| formula | space group | functional | orientationally averaged unscreened plasma frequency [eV] | directionally averaged resistivity–mean free path product [10⁻¹⁶ Ω m²] | Poisson's ratio (Hill) | isotropic aggregate VP [km/s] | S-wave velocity of the polycrystalline material [km/s] | θD from elastic constants [K] |
|---|---|---|---|---|---|---|---|---|
| Nb3AsN | Pm-3m | DFT (PBEsol) | 4.545 | 15.20 | 0.329 | 6.352 | 3.204 | 437.3 |